ZrO2/CoNb interface | DFT-r2SCAN (remark: a learned potential made the glass) | Φ_m of the separated electrode: 3.92 eV | unrelaxed W_ad: 3.00 J m⁻²
ZrO2/BiNb interface | DFT-r2SCAN (remark: a learned potential made the glass) | Φ_m of the separated electrode: 4.16 eV | unrelaxed W_ad: 0.244 J m⁻²
Al2O3/crystalline WN interface, with 7 interfacial O atoms per nm² | DFT-r2SCAN (remark: a learned potential made the glass) | Φ_m of the separated electrode: 6.393 eV
ZrO2/MoOs interface | DFT-r2SCAN (remark: a learned potential made the glass) | Φ_m of the separated electrode: 4.202 eV | unrelaxed W_ad: 2.829 J m⁻²
ZrO2/Sc3Mg interface | DFT-r2SCAN (remark: a learned potential made the glass) | Φ_m of the separated electrode: 3.21 eV | unrelaxed W_ad: 4.27 J m⁻²
Al2O3/crystalline Ta3WC4 interface | DFT-r2SCAN (remark: a learned potential made the glass) | Φ_m of the separated electrode: 3.762 eV | unrelaxed W_ad: 1.242 J m⁻²
HfSiO4/crystalline Ta3V interface | DFT-r2SCAN (remark: a learned potential made the glass) | Φ_m of the separated electrode: 4.679 eV | unrelaxed W_ad: 2.334 J m⁻²
ZrO2/crystalline Mo3NbN4 interface, with 7 interfacial O atoms per nm² | DFT-r2SCAN (remark: a learned potential made the glass) | Φ_m of the separated electrode: 6.509 eV
crystalline Au3Ti on amorphous Al2O3 | DFT-r2SCAN (remark: a learned potential made the glass) | Φ_m of the separated electrode: 4.398 eV | unrelaxed W_ad: 1.630 J m⁻²
ZrO2/CoSi interface | DFT-r2SCAN (remark: a learned potential made the glass) | Φ_m of the separated electrode: 4.570 eV | unrelaxed W_ad: 1.494 J m⁻²
ZrO2/crystalline W3HfC4 interface, with 7 interfacial O atoms per nm² | DFT-r2SCAN (remark: a learned potential made the glass) | Φ_m of the separated electrode: 5.436 eV
HfO2/largely disordered HfPt interface, with 2 interfacial O atoms per nm² | DFT-r2SCAN (remark: a learned potential made the glass) | Φ_m of the separated electrode: 3.787 eV | unrelaxed W_ad: 4.146 J m⁻²
CuPt on amorphous Al2O3 | DFT-r2SCAN (remark: a learned potential made the glass) | Φ_m of the separated electrode: 4.817 eV | unrelaxed W_ad: 1.402 J m⁻²
Al2O3/BaNi interface | DFT-r2SCAN (remark: a learned potential made the glass) | Φ_m of the separated electrode: 2.288 eV | unrelaxed W_ad: 1.980 J m⁻²
Al2O3/TlSi interface | DFT-r2SCAN (remark: a learned potential made the glass) | Φ_m of the separated electrode: 3.720 eV | unrelaxed W_ad: 0.702 J m⁻²
HfO2/CrRh interface | DFT-r2SCAN (remark: a learned potential made the glass) | Φ_m of the separated electrode: 4.270 eV | unrelaxed W_ad: 2.489 J m⁻²
ZrO2/RuTa interface | DFT-r2SCAN (remark: a learned potential made the glass) | Φ_m of the separated electrode: 4.136 eV | unrelaxed W_ad: 3.335 J m⁻²
Al2O3/AlOs interface | DFT-r2SCAN (remark: a learned potential made the glass) | Φ_m of the separated electrode: 4.22 eV | unrelaxed W_ad: 2.06 J m⁻²
HfSiO4/largely disordered Zn3Al interface, with 7 interfacial O atoms per nm² | DFT-r2SCAN (remark: a learned potential made the glass) | Φ_m of the separated electrode: 4.718 eV
HfSiO4/InPt interface | DFT-r2SCAN (remark: a learned potential made the glass) | Φ_m of the separated electrode: 4.169 eV | unrelaxed W_ad: 0.463 J m⁻²
ZrO2/Ti3Sn interface | DFT-r2SCAN (remark: a learned potential made the glass) | Φ_m of the separated electrode: 3.60 eV | unrelaxed W_ad: 3.43 J m⁻²
HfO2/crystalline HfMo interface, with 7 interfacial O atoms per nm² | DFT-r2SCAN (remark: a learned potential made the glass) | Φ_m of the separated electrode: 4.138 eV | unrelaxed W_ad: 2.864 J m⁻²
ZrO2/crystalline Hf3NbN4 interface, with 4.5 interfacial O atoms per nm² | DFT-r2SCAN (remark: a learned potential made the glass) | Φ_m of the separated electrode: 5.819 eV
ZrO2/PtTa interface | DFT-r2SCAN (remark: a learned potential made the glass) | Φ_m of the separated electrode: 4.30 eV | unrelaxed W_ad: 3.19 J m⁻²
HfO2/Ir3Ta interface | DFT-r2SCAN (remark: a learned potential made the glass) | Φ_m of the separated electrode: 4.593 eV | unrelaxed W_ad: 2.477 J m⁻²